{"compound": "Pd6 W1 Y1", "space_group": "P4/mmm", "method": "r²SCAN", "unit cell volume [Å³]": 128.2, "number of formula units Z": 1}
{"compound": "Ge1 Ni1 Pt1 Si1", "space_group": "P2_1", "method": "GGA-PBE", "unit cell volume [Å³]": 115.4, "number of formula units Z": 2}
{"compound": "gamma-MgAgSb", "method": "DFT-LDA", "unit cell volume (12 atoms) [Å³]": 262.3}
{"compound": "Co6 N1", "space_group": "P-31m", "method": "DFT-LDA", "unit cell volume [Å³]": 66.08, "number of atoms in the cell": 7, "volume per atom [Å³]": 9.440}
{"compound": "W3Co3Ge2Si", "space_group": "P-6", "method": "GGA-PBEsol", "unit cell volume (9 atoms) [Å³]": 115.9}
{"compound": "C1 Cl1 Th1", "space_group": "C2/m", "method": "r2SCAN+rVV10", "unit cell volume (12 atoms) [Å³]": 259.9}
{"compound": "InNbCl5", "space_group": "Imma", "method": "GGA-PBEsol", "unit cell volume [Å³]": 888.6, "number of atoms in the cell": 28}
{"compound": "Bi1 Co4 In1", "space_group": "P-6m2", "method": "PET-OMat-S (machine-learned potential)", "unit cell volume [Å³]": 87.88, "number of formula units Z": 1}
{"compound": "Fe5 Sb4 Ti4", "space_group": "P-43m", "method": "GGA-PBE", "unit cell volume [Å³]": 210.1, "number of atoms in the cell": 13}
{"compound": "Al3 Cu1", "space_group": "C2/c", "method": "N12", "unit cell volume (16 atoms) [Å³]": 232.9}
{"compound": "Bi2 Ge1 S2 Te2", "space_group": "Imm2", "method": "PET-OMat-S (machine-learned potential)", "unit cell volume [Å³]": 479.6, "number of atoms in the cell": 14}
{"compound": "ZrHf2GeO8", "space_group": "Cm", "method": "r²SCAN", "unit cell volume (24 atoms) [Å³]": 315.2, "volume per atom [Å³]": 13.13}